Compound	Symmetry	Theory	Result
Fe4CoNi	C2/m	r2SCAN	elastic stiffness constant C46 6.0 GPa
Sc6Rh2Al	No. 71	r2SCAN	ħω_p 1.52 eV; v_F,rms 1.34 ×10⁵ m/s; ρ_0λ product 32.2 ×10⁻¹⁶ Ω m²; ħω_p,min 1.27 eV; ω_p,max 1.78 eV; ρλ along the most favorable axis 23.5 ×10⁻¹⁶ Ω m²